{"compound": "rhombohedral GaHf2Ge3", "space_group": "R-3m, #166", "method": "PET-OMAD-S (machine-learned potential)", "atomic volume [Å3/atom]": 17.5}
{"compound": "rhombohedral Zn2CdBeSe4", "space_group": "R3m, #160", "method": "DFT (PBEsol)", "B0 [GPa]": 63}
{"compound": "spinel MgY2Se4", "system": "at T = 300 K", "method": "r2SCAN+rVV10", "median phonon MFP for thermal transport [nm]": 92, "median group velocity vg of the heat carriers [km s⁻¹]": 2.1, "κ-weighted median phonon relaxation time [ps]": 37}
{"compound": "triclinic C6H14Cl4N2Pd", "space_group": "P-1, #2", "method": "r2SCAN+rVV10 shifted to the HSE06 gap", "threshold energy for direct absorption of 1 per micrometer [eV]": 3.59, "calculated onset–gap separation (E_onset − E_gap) [eV]": 0.42, "threshold energy for direct absorption of 10 per micrometer [eV]": 4.65, "coefficient of direct absorption for 589 nm light [per μm]": 0.00, "theoretical maximum power conversion efficiency of a 0.5 μm thick solar cell from direct absorption [%]": 1.7}
{"compound": "KSbTe2", "space_group": "Fd-3m", "method": "r2SCAN+rVV10", "net spin moment [μ_B/atom]": 0.00}
{"compound": "orthorhombic BaBF5", "space_group": "Pmn2_1, #31", "method": "DFT (r2SCAN)", "energy above the ground-state hull [meV/atom]": 0.0, "cohesion energy [eV atom⁻¹]": 5.46, "mass per unit volume [g/cm³]": 4.25}
{"compound": "monoclinic Ir2La2Ge", "space_group": "C2/c, #15", "method": "DFT (r2SCAN)", "optical absorption per unit volume of a small spherical particle in water between 400 and 700 nm [μm²/μm³]": 12, "optical absorption per unit volume of a small spherical particle in water between 700 and 1350 nm [μm²/μm³]": 4.9}
{"compound": "rhombohedral Ni2As3", "space_group": "R-3c, #167", "method": "DFT (r2SCAN)", "real relative permittivity (n² − k²) at 633 nm": -1.9, "imaginary permittivity ε″ at 633 nm": 28}
{"compound": "orthorhombic Co5Ta3", "space_group": "Cmmm, #65", "system": "ε = -3.6% along [010], all other strain components zero", "method": "DFT (r2SCAN)", "mean nearest-neighbour distance [Å]": 2.486, "shortest Co–neighbor distance in the first coordination shell [Å]": 2.460, "longest Co–neighbour distance in the first coordination sphere [Å]": 2.707}
{"compound": "CoTa2O6", "space_group": "P321", "method": "r2SCAN+U", "distance between the nearest tantalum and oxygen atoms [Å]": 1.90, "distance between the nearest cobalt and oxygen atoms [Å]": 2.07}
{"compound": "orthorhombic Pd3Mg5", "space_group": "Cmmm, #65", "method": "MACE-MPA-0 (machine-learned potential)", "remark": "without LO-TO splitting", "maximum zone-center phonon frequency (no LO-TO splitting) [cm-1]": 333}
{"compound": "rhombohedral UNa2RbBr6", "space_group": "R3, #146", "method": "r2SCAN+U", "me* [m0]": 44.00}
{"compound": "Na3Sm2TbTe6", "space_group": "C2/m", "method": "r2SCAN+rVV10 shifted to the HSE06 gap", "long-wavelength limit of the optical refractive index n∞": 2.64, "electronic dielectric constant": 6.96, "index of refraction at 589 nm": 3.01, "optical birefringence (λ → ∞)": 0.177, "birefringence at a wavelength of 589 nm": 0.330, "threshold energy for direct absorption of 1 per micrometer [eV]": 2.77}
{"compound": "Cs2NaAg3F12", "space_group": "R-3", "method": "r2SCAN+SOC", "SOC-induced valence-band spin splitting [meV]": 0.00, "VB spin-splitting coefficient α [eV Å]": 0.00, "spin splitting of the conduction band [meV]": 0.00, "k-linear conduction-band spin-splitting coefficient [eV Å]": 0.00}
{"compound": "cubic Y2Sr3Ge3O12", "space_group": "Ia-3d, #230", "method": "DFT (r2SCAN)", "band gap pressure coefficient [meV/GPa]": 38.7, "calculated band gap volume deformation potential [eV]": -4.38, "calculated aV (lowest direct gap) [eV]": -4.38, "bulk modulus under hydrostatic loading [GPa]": 113}
{"compound": "rhombohedral GaTi2C", "space_group": "R-3m, #166", "method": "MS-PBEl", "atomic volume [Å3/atom]": 13.7}
{"compound": "orthorhombic Au9Cu2Ca3", "space_group": "Immm, #71", "method": "DFT (r2SCAN)", "DOS(EF) [per eV per atom]": 0.23}
{"compound": "NiAu2F8", "space_group": "P21/c", "method": "r2SCAN+U", "shear modulus G [GPa]": 17.6, "tensile modulus [GPa]": 43.4, "Poisson's ratio": 0.23, "mass per unit volume [g/cm³]": 6.62, "bulk modulus under hydrostatic loading [GPa]": 25.6, "elastic anisotropy index Aᵁ": 1.5}
{"compound": "cubic Zn8PdNi3", "space_group": "Pm-3m, #221", "method": "MACE-MPA-0 (machine-learned potential)", "remark": "without LO-TO splitting", "maximum zone-center phonon frequency (no LO-TO splitting) [cm-1]": 212}
{"compound": "orthorhombic CdCa2SbP", "space_group": "Cmc2_1, #36", "method": "r2SCAN+rVV10", "me* [m0]": 0.40}
{"compound": "Ti5Ge3", "space_group": "P63/mcm", "system": "double counting: fixed, bands: r2scan, kelvin: 600", "method": "r2SCAN+DMFT at 600 K with a fixed double counting", "spectral weight on magnetic ions normalised to the total at the poorer edge of the DMFT energy gap, assigned 0 if there is no gap or a broad band sets it [%]": 0.00}
{"compound": "Pt0.867Ag0.133S", "space_group": "P42/mmc", "system": "random alloy", "method": "DFT (r2SCAN)", "mixing enthalpy ΔH_mix [meV/atom]": 10.5, "regular-solution interaction parameter [eV per shared site]": 0.182, "net spin moment ms [μ_B/atom]": 0.00, "mass per unit volume [g/cm³]": 9.34, "volume in excess of the Vegard's law prediction [%]": 0.0}
{"compound": "BaBePH", "space_group": "P3m1", "method": "PET-MAD-S 1.6 (machine-learned potential)", "second-order elastic constant C44 [GPa]": 51.11, "Poisson's ratio νH in the Hill approximation": 0.208, "vL (polycrystal) [km s⁻¹]": 5.283, "polycrystalline transverse sound velocity [km s⁻¹]": 3.206, "Debye characteristic temperature from elastic data [K]": 407.8}
{"compound": "orthorhombic CdLiNa2Cl5", "space_group": "Cmc2_1, #36", "method": "hybrid DFT (HSE06)", "calculated direct gap Eg^dir [eV]": 5.28, "calculated band gap including spin-orbit coupling [eV]": 5.13}
{"compound": "cyclododecasulfur (sulphur)", "system": "biaxially strained by +1.5% in the (001) plane", "method": "evGW0@r2SCAN", "calculated band gap Eg [eV]": 3.92, "experiment": "unstrained S (Fddd): band gap 2.6 eV (300 K)"}
{"compound": "MoB2", "space_group": "P63/mmc", "method": "PET-OMat-S (machine-learned potential)", "G_VRH [GPa]": 216.3, "VRH Young's modulus [GPa]": 525.9, "second-order elastic constant C11 [GPa]": 583.1, "second-order elastic constant C12 [GPa]": 140.0, "second-order elastic constant C13 [GPa]": 176.6, "second-order elastic constant C33 [GPa]": 628.2, "experiment": "MoB2 (phase not stated): Young's modulus 569 GPa"}
{"compound": "tetragonal Ca4CsP2As", "space_group": "P4/mmm, #123", "method": "mTASK", "harmonic mean of the directional hole effective masses [m0]": 0.803}
{"compound": "Bi2NiMnO6", "space_group": "P21/c", "method": "r2SCAN+U", "C44 [GPa]": 87.6, "C55 [GPa]": 72.1, "C66 [GPa]": 73.2, "C15 [GPa]": 4.4, "C25 [GPa]": 16.8, "C35 [GPa]": 15.8}
{"compound": "SrMo0.5Ru0.5O3", "space_group": "Pm-3m", "system": "random alloy", "method": "r2SCAN+U", "ΔEf [eV atom⁻¹]": -2.39}
{"compound": "monoclinic CuScBaTe3", "space_group": "P2_1/m, #11", "system": "(110) surface plane, 7.6 Å thin film", "method": "mBEEF", "remark": "doubtful: it includes the strain energy of another functional's geometry", "surface energy σ [J/m^2]": 0.35}
{"compound": "monoclinic ThAg2Rb2Se4", "space_group": "C2/m, #12", "method": "r2SCAN+rVV10", "electron effective mass for density of states calculations [m0]": 0.79, "effective DOS Nc (T = 300 K) [cm⁻³]": 1.7e+19, "energy offset of the second conduction band from the first [eV]": 0.36, "hole effective mass mh* [m0]": 0.93, "density of states effective mass of holes [m0]": 2.0, "300 K effective density of valence-band states NV [cm⁻³]": 7.2e+19}
{"compound": "tetragonal Ru2CoNb", "space_group": "P4/mmm, #123", "method": "r2SCAN+SOC", "Co orbital magnetic moment (spin quantization axis along b) [μ_B]": 0.070, "orbital magnetic moment of cobalt with spins along the a axis [μ_B]": 0.071}